Computed values

tetragonal SrCuSF (space group P4/nmm) / DFT (r2SCAN) / Froehlich coupling parameter of the electron polaron 1.49 / electron polaron binding energy Ep 54 meV / conduction-band polaron mass 0.47 m0 / Frohlich coupling strength for holes 3.71 / hole-polaron binding energy Eb 143 meV / mean energy of the longitudinal polar phonons 36 meV
elpasolite Cs₂NaBiF₆ (space group Fm3̄m) / DFT (r2SCAN) / Froehlich coupling parameter of the electron polaron 9.87 / Frohlich coupling strength for holes 16.1 / mean energy of the longitudinal polar phonons 34 meV
orthorhombic AuScO₃ (space group Cmmm) / DFT (r2SCAN) / Froehlich coupling parameter of the electron polaron 3.49 / electron polaron binding energy Ep 200 meV / conduction-band polaron mass 9.6 m0 / Frohlich coupling strength for holes 2.42 / hole-polaron binding energy Eb 138 meV / polaron-renormalized hole effective mass 3.7 m0
rhombohedral Mg₂TiSnO₆ (space group R3) / DFT (r2SCAN) / Froehlich coupling parameter of the electron polaron 3.04 / electron polaron binding energy Ep 266 meV / mean energy of the longitudinal polar phonons 84 meV